First-principles data

Compound	Symmetry	Method	Remark	Result
C10H14B2Cl4N2O4Pd	P-1	r²SCAN+rVV10	-	mean Bader charge (N) -1.37 e; mean Bader charge (H) 0.33 e; mean Bader charge (Pd) 0.65 e; mean Bader charge (B) 2.31 e; mean Bader charge (C) 0.07 e; mean Bader charge (O) -1.42 e
Nb10ReNi	I4/mmm	r²SCAN	-	lowest optical phonon at the zone centre (negative if imaginary) 70.26 cm⁻¹
RbNH2SO3	Pbca	r²SCAN	-	mean electron mass 0.51 electron masses
La2Br5Cl	Pm	r²SCAN+rVV10	-	mean electron mass 38.00 electron masses
amorphous In38Sn36Zn26 oxide	-	r²SCAN+rVV10	a learned potential made the glass	harmonic heat capacity (100 K) 0.174 J/(g K); harmonic heat capacity (150 K) 0.252 J/(g K); harmonic heat capacity (200 K) 0.312 J/(g K); harmonic heat capacity (250 K) 0.356 J/(g K); harmonic heat capacity (300 K) 0.388 J/(g K); harmonic heat capacity (400 K) 0.427 J/(g K)
Mg2Pt3Sb	R-3m	r²SCAN	-	interband ε2 (0.5 eV) 40; interband ε2 (0.75 eV) 40; interband ε2 (1 eV) 31; interband ε2 (1.25 eV) 26; interband ε2 (1.5 eV) 22; interband ε2 (2 eV) 20
Ga4N3Sb	Pm	PET-OMat-S (machine-learned potential)	-	lowest optical phonon at the zone centre (negative if imaginary) 62.11 cm⁻¹
RhZn2Ga	P6_3/mmc	optB88-vdW	-	density of states within about 0.2 eV of the Fermi level 0.463 states/eV per atom
Nd2Ni5B4	C2/m	r²SCAN	-	elastic constant (C11) 301 GPa; elastic constant (C12) 116 GPa; elastic constant (C13) 93.8 GPa; elastic constant (C22) 245 GPa; elastic constant (C23) 97.4 GPa; elastic constant (C33) 262 GPa
CaCdVO3Te	P2_1/m	r²SCAN	-	energy of formation -2.2 eV per atom
U2SbTe	R-3m	r²SCAN+rVV10	-	volume 31 Å³ per atom
ZrRhGe	P-62m	r²SCAN	-	field gradient Vzz (Zr) 1.02 ×10²¹ V/m²; field gradient's asymmetry (Zr) 0.46; quadrupole coupling size (Zr) 4.33 MHz; highest NQR line (Zr) 1.25 MHz; field gradient Vzz (Rh) -2.66 ×10²¹ V/m²; field gradient's asymmetry (Rh) 0.69
La3RhAu2	C2/m	r²SCAN	-	states at the Fermi level 0.54 per eV per atom
Na2AcPaSe4	P2/m	r²SCAN+rVV10	-	computed band gap with spin-orbit coupling 0.00 eV
AuPb	P6_3/mmc	r²SCAN-L	-	density of states within about 0.2 eV of the Fermi level 0.356 states/eV per atom; mean Fermi velocity 11.29 10⁵ m/s
NiAu5Pd2	C222	PBEsol+DMFT	-	largest lasting moment of a d shell in the paramagnet 0.797 μB; largest instantaneous moment of a d shell 1.039 μB